| compound | space group | functional | bulk modulus K [GPa] |
|---|---|---|---|
| Al2AuYZn | I4mm, No. 107 | PET-MAD-S 1.6 (machine-learned potential) | 92 |
| CrIrMgS4 | Imma, No. 74 | r2SCAN | 100 |
| Ni2SnTe | P-6m2 | r2SCAN | 115 |
| ordered In0.5Ga0.5F3 | P-31c, No. 163 | r2SCAN | 45 |
| technetium tribromide (TcBr3) | Pmmn, No. 59 | r2SCAN+rVV10 | 18 |
| Be2SiS4 | Pmn21 | r2SCAN+rVV10 | 63 |
| InY6Zn | I4/mmm, No. 139 | r2SCAN | 50 |
| IrMgO4 | Pnc2, No. 30 | r2SCAN | 163 |
| CaFe5O15Sr4 | P4/m, No. 83 | r2SCAN+U | 166 |
| Fe2SeS | P4mm | r2SCAN+rVV10 | 31 |
| BaGa2As2O7 | R32 | r2SCAN | 66 |
| Ag2BaCl6 | Immm, No. 71 | r2SCAN+rVV10 | 40 |
| Sc6Co2Si | Immm | r2SCAN | 86 |
| B4Co2Fe | Immm, No. 71 | PBEsol | 300 |
| NbW3O8 | Pmmm | PBEsol | 295 |
| MoPd7 | P-6m2 | PBEsol | 222 |